Calculated properties

GaMnIBr$_{4}$ (P-1) was studied in r²SCAN+U+rVV10, where its 3d orbital population per Mn atom (occupied states) equals 5.2, its occupied Mn 3d band centre relative to the VBM equals -3.78 eV, its 4s orbital population per Ga atom (occupied states) equals 1.0, its occupied Ga 4s band centre relative to the VBM equals -8.20 eV, its 4p orbital population per Ga atom (occupied states) equals 1.6 and its 5p orbital population per I atom (occupied states) equals 5.5.
Tl2TeOF4 (Cmcm) was studied in r²SCAN+rVV10, where its 6s orbital population per Tl atom (occupied states) equals 1.9, its occupied Tl 6s band centre relative to the VBM equals -2.20 eV, its 6p orbital population per Tl atom (occupied states) equals 0.5, its occupied Tl 6p band centre relative to the VBM equals -3.22 eV, its 5s orbital population per Te atom (occupied states) equals 1.4 and its occupied Te 5s band centre relative to the VBM equals -7.80 eV.
Cr$_{3}$MnTe$_{8}$ (R-3m) was studied in r²SCAN+rVV10, where its 5p orbital population per Te atom (occupied states) equals 4.3 and its occupied Te 5p band center relative to the Fermi level equals -2.49 eV.
Zn$_{2}$Ca$_{3}$Ba$_{2}$ (Cmmm) was studied in DFT-r2SCAN, where its 5p orbital population per Ba atom (occupied states) equals 6.0, its occupied Ba 5p band center relative to the Fermi level equals -14.45 eV, its 3d orbital population per Zn atom (occupied states) equals 10 and its occupied Zn 3d band center relative to the Fermi level equals -7.11 eV.
SnBi$_{3}$Ag$_{3}$Se$_{8}$ (R-3m) was studied in r²SCAN+rVV10, where its 4d orbital population per Ag atom (occupied states) equals 9.8, its occupied Ag 4d band center relative to the Fermi level equals -3.86 eV, its 6s orbital population per Bi atom (occupied states) equals 2.0, its occupied Bi 6s band center relative to the Fermi level equals -10.77 eV, its 6p orbital population per Bi atom (occupied states) equals 2.3 and its 5s orbital population per Sn atom (occupied states) equals 1.3.
RuCoCsF$_{6}$ (P-1) was studied in r²SCAN+U, where its 2p orbital population per F atom (occupied states) equals 5.7 and its occupied F 2p band centre relative to the VBM equals -5.66 eV.
Within r²SCAN+rVV10, TlYMgBr6 (P-31c) is found to have a 6s orbital population per Tl atom (occupied states) of 2.0, an occupied Tl 6s band centre relative to the VBM of -3.25 eV, a 6p orbital population per Tl atom (occupied states) of 0.8, a 4d orbital population per Y atom (occupied states) of 1.7, a 4p orbital population per Br atom (occupied states) of 5.5 and an occupied Br 4p band centre relative to the VBM of -1.85 eV.
InZn$_{2}$Rh$_{4}$Mg (P4/mmm) was studied in DFT-r2SCAN, where its 4d orbital population per Rh atom (occupied states) equals 8.7, its occupied Rh 4d band center relative to the Fermi level equals -1.91 eV, its 3d orbital population per Zn atom (occupied states) equals 10, its occupied Zn 3d band center relative to the Fermi level equals -6.70 eV, its 5s orbital population per In atom (occupied states) equals 1.2 and its occupied In 5s band center relative to the Fermi level equals -6.34 eV.
Within DFT-r2SCAN, Pt$_{3}$NiCa$_{2}$Ge$_{4}$ (P-4m2) is found to have a 3d orbital population per Ni atom (occupied states) of 8.9, an occupied Ni 3d band center relative to the Fermi level of -1.83 eV, a 5d orbital population per Pt atom (occupied states) of 9.0, an occupied Pt 5d band center relative to the Fermi level of -4.07 eV, a 4s orbital population per Ge atom (occupied states) of 1.5 and an occupied Ge 4s band center relative to the Fermi level of -9.18 eV.
Au$_{3}$Ag$_{2}$ (C2/m) was studied in DFT-r2SCAN, where its 4d orbital population per Ag atom (occupied states) equals 9.9, its occupied Ag 4d band center relative to the Fermi level equals -4.64 eV, its 5d orbital population per Au atom (occupied states) equals 9.8 and its occupied Au 5d band center relative to the Fermi level equals -4.30 eV.
C$_{20}$H$_{20}$N$_{2}$NiO$_{10}$ (P-1) was studied in r²SCAN+rVV10, where its 2p orbital population per N atom (occupied states) equals 3.5, its occupied N 2p band centre relative to the VBM equals -6.23 eV, its 1s orbital population per H atom (occupied states) equals 0.5, its occupied H 1s band centre relative to the VBM equals -6.60 eV, its 3d orbital population per Ni atom (occupied states) equals 8.2 and its occupied Ni 3d band centre relative to the VBM equals -1.14 eV.
Within DFT-r2SCAN, Pt$_{2}$LaGeSb (P2$_{1}$/m) is found to have a 5d orbital population per La atom (occupied states) of 2.2, an occupied La 5d band center relative to the Fermi level of -2.71 eV, a 4f orbital population per La atom (occupied states) of 0.2, an occupied La 4f band center relative to the Fermi level of -1.94 eV, a 5d orbital population per Pt atom (occupied states) of 9.0 and an occupied Pt 5d band center relative to the Fermi level of -3.82 eV.
Within DFT-r2SCAN, PaFe3B (Pm-3m) is found to have a 6d orbital population per Pa atom (occupied states) of 3.3, an occupied Pa 6d band center relative to the Fermi level of -3.17 eV, a 5f orbital population per Pa atom (occupied states) of 1.7, an occupied Pa 5f band center relative to the Fermi level of -1.59 eV, a 3d orbital population per Fe atom (occupied states) of 6.9 and an occupied Fe 3d band center relative to the Fermi level of -2.09 eV.
Within DFT-r2SCAN, GaTiCu$_{2}$ (F-43m) is found to have a 3d orbital population per Cu atom (occupied states) of 9.7, an occupied Cu 3d band center relative to the Fermi level of -3.57 eV, a 3d orbital population per Ti atom (occupied states) of 3.1, an occupied Ti 3d band center relative to the Fermi level of -2.17 eV, a 4s orbital population per Ga atom (occupied states) of 1.3 and an occupied Ga 4s band center relative to the Fermi level of -7.31 eV.
C$_{11}$H$_{16}$N$_{2}$O$_{2}$SiW (P-1) was studied in r²SCAN+rVV10, where its 3p orbital population per Si atom (occupied states) equals 1.5, its occupied Si 3p band centre relative to the VBM equals -3.34 eV, its 2p orbital population per C atom (occupied states) equals 3.0, its occupied C 2p band centre relative to the VBM equals -5.04 eV, its 2p orbital population per O atom (occupied states) equals 4.5 and its occupied O 2p band centre relative to the VBM equals -6.20 eV.
GaPdLaCa (F-43m) was studied in DFT-r2SCAN, where its 5d orbital population per La atom (occupied states) equals 2.4, its occupied La 5d band center relative to the Fermi level equals -1.86 eV, its 4f orbital population per La atom (occupied states) equals 0.2, its occupied La 4f band center relative to the Fermi level equals -1.52 eV, its 4d orbital population per Pd atom (occupied states) equals 9.4 and its occupied Pd 4d band center relative to the Fermi level equals -2.74 eV.
In$_{4}$RhBa (Pmma) was studied in DFT-r2SCAN, where its 5p orbital population per Ba atom (occupied states) equals 5.9, its occupied Ba 5p band center relative to the Fermi level equals -13.75 eV, its 4d orbital population per Rh atom (occupied states) equals 8.5, its occupied Rh 4d band center relative to the Fermi level equals -2.28 eV, its 5s orbital population per In atom (occupied states) equals 1.2 and its occupied In 5s band center relative to the Fermi level equals -5.36 eV.
Within r²SCAN+rVV10, C$_{11}$H$_{10}$N$_{2}$O$_{5}$ (P-1) is found to have a 2p orbital population per N atom (occupied states) of 2.7 and an occupied N 2p band centre relative to the VBM of -5.56 eV.
Zn$_{8}$Au$_{3}$Pd (P1) was studied in DFT-r2SCAN, where its 4d orbital population per Pd atom (occupied states) equals 9.6, its occupied Pd 4d band center relative to the Fermi level equals -3.41 eV, its 5d orbital population per Au atom (occupied states) equals 9.8, its occupied Au 5d band center relative to the Fermi level equals -5.24 eV, its 3d orbital population per Zn atom (occupied states) equals 10 and its occupied Zn 3d band center relative to the Fermi level equals -7.69 eV.
ZnLuFrTe$_{3}$ (Cmcm) was studied in r²SCAN+rVV10, where its 5d orbital population per Lu atom (occupied states) equals 2.0, its 4f orbital population per Lu atom (occupied states) equals 14, its occupied Lu 4f band centre relative to the VBM equals -5.11 eV, its 3d orbital population per Zn atom (occupied states) equals 10, its occupied Zn 3d band centre relative to the VBM equals -7.02 eV and its 5s orbital population per Te atom (occupied states) equals 1.8.
Pa$_{8}$CrS$_{17}$ (C2/m) was studied in DFT-r2SCAN, where its 3d orbital population per Cr atom (occupied states) equals 4.7, its occupied Cr 3d band center relative to the Fermi level equals -3.14 eV, its 6d orbital population per Pa atom (occupied states) equals 2.4, its 5f orbital population per Pa atom (occupied states) equals 1.8, its occupied Pa 5f band center relative to the Fermi level equals -1.57 eV and its 3p orbital population per S atom (occupied states) equals 4.4.
Within DFT-r2SCAN, LaCu4Zn8 (I4/mmm) is found to have a 3d orbital population per Zn atom (occupied states) of 10 and an occupied Zn 3d band center relative to the Fermi level of -7.49 eV.
CrCeBaN$_{4}$ (P2$_{1}$/m) was studied in DFT-r2SCAN, where its 3d orbital population per Cr atom (occupied states) equals 4.2, its occupied Cr 3d band centre relative to the VBM equals -3.13 eV, its 2p orbital population per N atom (occupied states) equals 4.0 and its occupied N 2p band centre relative to the VBM equals -1.97 eV.
C7H9CuMo3N5O10 (P21/m) was studied in r²SCAN+rVV10, where its 2p orbital population per O atom (occupied states) equals 4.7, its occupied O 2p band centre relative to the VBM equals -3.08 eV, its 2p orbital population per N atom (occupied states) equals 3.4, its occupied N 2p band centre relative to the VBM equals -5.14 eV, its 1s orbital population per H atom (occupied states) equals 0.6 and its occupied H 1s band centre relative to the VBM equals -5.19 eV.
Rh$_{5}$Ti$_{4}$Y (P4/mmm) was studied in DFT-r2SCAN, where its 4d orbital population per Y atom (occupied states) equals 2.1, its occupied Y 4d band center relative to the Fermi level equals -2.14 eV, its 3d orbital population per Ti atom (occupied states) equals 2.7, its occupied Ti 3d band center relative to the Fermi level equals -2.93 eV, its 4d orbital population per Rh atom (occupied states) equals 8.3 and its occupied Rh 4d band center relative to the Fermi level equals -3.41 eV.
Within r²SCAN+rVV10, BaAsS$_{3}$ (Pna2$_{1}$) is found to have a 5p orbital population per Ba atom (occupied states) of 6.0, an occupied Ba 5p band center relative to the Fermi level of -12.21 eV, a 4s orbital population per As atom (occupied states) of 1.6, an occupied As 4s band center relative to the Fermi level of -11.73 eV, a 4p orbital population per As atom (occupied states) of 2.8 and a 3p orbital population per S atom (occupied states) of 4.8.
Within DFT-r2SCAN, Zr4AlGe (I422) is found to have a 4d orbital population per Zr atom (occupied states) of 3.1, an occupied Zr 4d band center relative to the Fermi level of -1.18 eV, a 3p orbital population per Al atom (occupied states) of 2.3, an occupied Al 3p band center relative to the Fermi level of -2.05 eV, a 4s orbital population per Ge atom (occupied states) of 1.3 and an occupied Ge 4s band center relative to the Fermi level of -8.81 eV.
Rb$_{3}$CmO$_{4}$ (P2/c) was studied in DFT-r2SCAN, where its 2p orbital population per O atom (occupied states) equals 4.9 and its occupied O 2p band centre relative to the VBM equals -2.17 eV.
Sr2Pt3ZnSn4 (P-4m2) was studied in DFT-r2SCAN, where its 5d orbital population per Pt atom (occupied states) equals 9.2, its occupied Pt 5d band center relative to the Fermi level equals -3.42 eV, its 3d orbital population per Zn atom (occupied states) equals 10, its occupied Zn 3d band center relative to the Fermi level equals -7.58 eV, its 5s orbital population per Sn atom (occupied states) equals 1.5 and its occupied Sn 5s band center relative to the Fermi level equals -7.70 eV.
Within r²SCAN+rVV10, C6H7CdI2NO (P-1) is found to have a 2p orbital population per C atom (occupied states) of 2.7, an occupied C 2p band centre relative to the VBM of -5.03 eV, a 2p orbital population per O atom (occupied states) of 4.7, an occupied O 2p band centre relative to the VBM of -3.57 eV, a 5p orbital population per I atom (occupied states) of 5.6 and an occupied I 5p band centre relative to the VBM of -1.00 eV.
Within DFT-r2SCAN, Gd$_{5}$Po$_{2}$O$_{10}$Cl$_{3}$ (C2/m) is found to have a 5d orbital population per Gd atom (occupied states) of 1.2, an occupied Gd 5d band centre relative to the VBM of -2.30 eV, a 4f orbital population per Gd atom (occupied states) of 7.1, an occupied Gd 4f band centre relative to the VBM of -2.29 eV, a 6p orbital population per Po atom (occupied states) of 1.8 and an occupied Po 6p band centre relative to the VBM of -4.09 eV.
TlVCl2F (P4/mmm) was studied in r²SCAN+U, where its 6s orbital population per Tl atom (occupied states) equals 1.9, its occupied Tl 6s band centre relative to the VBM equals -4.59 eV, its 6p orbital population per Tl atom (occupied states) equals 0.6, its occupied Tl 6p band centre relative to the VBM equals -4.42 eV, its 3d orbital population per V atom (occupied states) equals 3.5 and its occupied V 3d band centre relative to the VBM equals -0.91 eV.